Calculated properties

TaTe₄ (space group P4/mcc); BEEF-vdW; cell volume V: 308.3 Å³; number of formula units Z: 2
AgBr₅InTl (space group C2/c); r²SCAN+rVV10; cell volume V (32 atoms): 1067 Å³; volume per atom: 33.33 Å³
CdLiO₃Tl (space group Imm2); r2SCAN meta-GGA; cell volume V: 148.4 Å³; number of atoms in the cell: 12
S₂Se₄V₃ (space group P3̄m1); r²SCAN+D3(BJ); cell volume V (9 atoms): 174.5 Å³
La8PdTa6MoO32 (space group P1); r²SCANh; cell volume V: 648.5 Å³; number of formula units Z: 1
Be₅Cr₂Mn₂S₉ (space group I4̄m2); r2SCAN meta-GGA; cell volume V: 610.9 Å³; number of atoms in the cell: 36
cubic SrZrO3 (space group Pm-3m); DFT (PBE); cell volume V: 72.65 Å³; number of formula units Z: 1
NaMgSb (space group P4/nmm); DFT (PBE); cell volume V: 167.1 Å³; number of atoms in the cell: 6
Ag₂In (space group P6₃/mmc); DFT (PBE); cell volume V: 118.8 Å³; number of atoms in the cell: 6
Mo3WRh8 (space group Cm); SevenNet-0 (machine-learned potential); cell volume V: 351.6 Å³; number of formula units Z: 2; volume per atom: 14.65 Å³
AgCl₄ITl₂ (space group P2/m); r²SCAN+rVV10; cell volume V (Z = 1): 222.8 Å³
BeCd₂Te₄Zn (space group R3m); HSE06 hybrid DFT; cell volume V (hexagonal axes, Z = 3): 728.9 Å³; volume per atom: 30.37 Å³